Computed values

| crystal | space group | theory | result |
|---|---|---|---|
| Mg4MnCd3S4Te4 | Cm | PBEsol | unit cell volume (Z = 2) 887.2 Å³ |
| CeTh7O16 | Fmmm | r2SCAN | unit cell volume 1392 Å³; number of atoms in the cell 96 |
| cubic SrCoO₃ | - | rSCAN | unit cell volume 54.53 Å³; number of atoms in the cell 5; volume per atom 10.91 Å³ |
| Cu₂TeCl₆ | R3̄, no. 148 | r²SCAN+D3(BJ) | unit cell volume (hexagonal axes) 640.2 Å³; number of formula units Z 3; volume per atom 23.71 Å³ |
| Ca2TiTaO6 | P4/mmm | PBE | unit cell volume 123.9 Å³; number of formula units Z 1 |
| Ba2EuSb2 | P-3m1 | r2SCAN | unit cell volume 211.2 Å³; number of formula units Z 1; volume per atom 42.25 Å³ |
| CuSe | F4̄3m, no. 216 | PBE | unit cell volume (8 atoms) 166.2 Å³ |
| Ge5Sn | P3m1 | PBEsol | unit cell volume (6 atoms) 148.8 Å³; volume per atom 24.80 Å³ |
| HfZr₅N₆ | P6̄m2, no. 187 | r²SCAN-L | unit cell volume 144.3 Å³; number of atoms in the cell 12; volume per atom 12.02 Å³ |
| Ca₂HfZrO₆ | P4/mmm, no. 123 | SevenNet-l3i5+D3(BJ) (machine-learned potential) | unit cell volume 139.1 Å³; number of formula units Z 1; volume per atom 13.91 Å³ |
| CaZrAs | I4/mmm, no. 139 | r2SCAN | unit cell volume (Z = 4) 279.0 Å³ |
| CdH₂F₄ | Fddd, no. 70 | HSE06 | unit cell volume (Z = 8) 590.6 Å³ |
| Ba2BiInSe5 | Cmc21 | PBE0 | unit cell volume (Z = 4) 1113 Å³; volume per atom 30.92 Å³ |
| MgCuSe2 | Pmn21 | PBEsol | unit cell volume (8 atoms) 182.9 Å³ |
| CaMgAgAuZn | C2221 | PBEsol+D3(BJ) | unit cell volume 393.2 Å³; number of formula units Z 4 |
| NiPd₃ | I4/mmm, no. 139 | r2SCAN | unit cell volume (8 atoms) 112.1 Å³; volume per atom 14.01 Å³ |